Computed values

At the HSE06 level, the (100) surface plane of Sn₂Zn₃O₇ (space group #36) (ZnO termination above O, from the bulk band edges) shows an E_vac − E_VBM of 7.46 eV. At the r2SCAN+U level, the (100) surface plane of NiMg₃O₄ (space group #221) (Mg₂O₂ termination above MgNiO₂, from the bulk band edges) shows an E_vac − E_VBM of 5.08 eV. According to r2SCAN, the (0001) surface plane of AgSrAs (space group #194) (half a layer of Sr termination above AgAs, from the bulk band edges) (remark: The ionisation energy lies outside the usual range, so it may be wrong) has an E_vac − E_VBM of 1.28 eV. At the PBEsol level, the (100) surface plane of SnGeO₄ (space group #109) (thickness t = 9.8 Å) (remark: doubtful: the cell isn't fully relaxed) shows an E_vac − E_VBM of 7.12 eV. According to r2SCAN, the (111) surface plane of MoHgO₄ (space group #15) has an E_vac − E_VBM of 7.69 eV. According to r2SCAN, the (210) surface plane of CaSrGe₂O₆ (space group #31) has an E_vac − E_VBM of 6.74 eV. According to r2SCAN, the (110) surface plane of ZnMgBr₄ (space group #63) has an E_vac − E_VBM of 7.26 eV. At the r2SCAN+U+rVV10 level, the (011) surface plane of CoSeO₄·5H₂O (space group #2) (O (out of OH₂) termination above 2 H (out of OH₂) and H, from the bulk band edges) shows an E_vac − E_VBM of 6.74 eV. According to r2SCAN, the (100) surface of alpha-TeO2 (space group P41212) (ending in Te over O, from the bulk band edges) has an E_vac − E_VBM of 5.99 eV. At the r2SCAN level, the (01-12) surface of Ra3Lu4O9 (space group R-3) shows an E_vac − E_VBM of 3.96 eV. At the r2SCAN+rVV10 level, the (010) surface of β-GaO(OH) (space group Pmn21) shows an E_vac − E_VBM of 5.52 eV. According to HSE06, the (102) surface plane of Bi₂OSe₂ (space group #129) (Se termination above Se and O, from the bulk band edges) has an E_vac − E_VBM of 6.01 eV. According to HSE06, the (112) surface plane of Cu₂Sr₃O₅ (space group #71) (SrO termination above Cu, from the bulk band edges) has an E_vac − E_VBM of 4.16 eV. At the r2SCAN level, the (100) surface plane of Sr₇GeN₆ (space group #60) (Sr termination above Sr and N, from the bulk band edges) shows an E_vac − E_VBM of 1.89 eV. According to HSE06, the (01-1) surface plane of Y₁₁Gd₅O₂₄ (space group #1) (O termination above GdO, O and Y₂O, from the bulk band edges) has an E_vac − E_VBM of 5.81 eV. According to r2SCAN, the (001) surface plane of roterbärite (PdCuBiSe₃) has an E_vac − E_VBM of 5.22 eV.